| compound | space group | theory | result |
|---|---|---|---|
| Zr2Pd5Pt5 | C2/m | r2SCAN | unscreened free-electron (Drude) plasma energy 3.28 eV; lowest of the three principal unscreened plasma energies 3.02 eV; lowest volume plasmon energy Ep 22.35 eV; solar absorptance αs (opaque) 39 %; T_vis of a 10 nm film 16 %; width of the photon-energy range with hyperbolic dispersion 0.00 eV |
| Ti4VCo3 | Pmmm | r2SCAN | unscreened free-electron (Drude) plasma energy 3.37 eV; lowest of the three principal unscreened plasma energies 2.99 eV; lowest volume plasmon energy Ep 15.58 eV; solar absorptance αs (opaque) 46 %; T_vis of a 10 nm film 18 %; width of the photon-energy range with hyperbolic dispersion 0.00 eV |
| Ag2Zn3Al3 | C2/m | r2SCAN | unscreened free-electron (Drude) plasma energy 7.14 eV; lowest of the three principal unscreened plasma energies 4.93 eV; lowest volume plasmon energy Ep 12.85 eV; Q_LSP (−ε′/ε″) at 633 nm 0.57; solar absorptance αs (opaque) 22 %; T_vis of a 10 nm film 12 % |
| LiScPd2 | P4/mmm | r2SCAN | unscreened free-electron (Drude) plasma energy 5.11 eV; lowest of the three principal unscreened plasma energies 4.79 eV; lowest volume plasmon energy Ep 9.36 eV; Q_LSP (−ε′/ε″) at 633 nm 0.37; solar absorptance αs (opaque) 38 %; T_vis of a 10 nm film 33 % |